Compound & Space group & Theory & Result \\
\hline
AmNbO₆Sr₂ & P2₁/c, #14 & r2SCAN & O 2p PDOS per atom integrated over occupied states 5.0; occupied O 2p band centre relative to the VBM -4.06 eV \\
BCaFeN & P4/nmm, #129 & r2SCAN & plasma frequency ωp 2.63 eV; rms electron group velocity at EF 3.41 ×10⁵ m/s; ρ0λ product 25.8 ×10⁻¹⁶ Ω m²; smallest intraband plasma frequency 2.22 eV; plasma frequency along the direction where it is highest 2.81 eV; resistivity–mean free path product along the best axis 22.0 ×10⁻¹⁶ Ω m² \\